DFT results

crystal, symmetry, theory, result
Cs₃Ga₂Mo₃Te₇, C2/m, r2SCAN+rVV10, unit-cell volume (60 atoms) 2084 Å³
Ga₂BiSbO₈, Immm, MS1, volume of the unit cell 275.7 Å³; number of formula units Z 2; volume per atom 11.49 Å³
CuAl2-type FeGe₂, -, AM05, unit cell volume 163.9 Å³; number of atoms in the cell 12
CdO, Fm-3m, DFT-r2SCAN, cell volume V (Z = 4) 104.2 Å³
VCl₂·2H₂O, P2₁, r2SCAN+rVV10, unit cell volume (18 atoms) 229.0 Å³; volume per atom 12.72 Å³
ZnNiP2O7, P21/c, r2SCAN+U, volume of the conventional unit cell 475.6 Å³; number of atoms in the cell 44
PrFe₂Si₂, I4/mmm, DFT-PBEsol, volume of the conventional unit cell (10 atoms) 147.6 Å³
LaCmO2Cl2, P4mm, DFT-r2SCAN, unit-cell volume (6 atoms) 113.2 Å³
hexagonal Ce₂O₃, -, revPBE+D3, unit cell volume 75.55 Å³; number of atoms in the cell 5
TlCu(SO₄)(OH), P2₁/m, r2SCAN+U+rVV10, volume of the unit cell (18 atoms) 225.2 Å³; volume per atom 12.51 Å³
Rb2TaMnF6, Fm-3m, PBEsol+U, cell volume V (40 atoms) 629.6 Å³; volume per atom 15.74 Å³
AlBNP, P-6m2, DFT (LDA), unit cell volume 56.07 Å³; number of atoms in the cell 4